Q: What does DFT-r2SCAN give for MoPt2-type VPt2 (Immm)?
A: The total magnetic moment per formula unit is 0.00 Bohr magnetons.

Q: What does DFT-HSE06 give for FeCo2Ga (Fm-3m)?
A: The total magnetic moment per formula unit is 5.41 Bohr magnetons.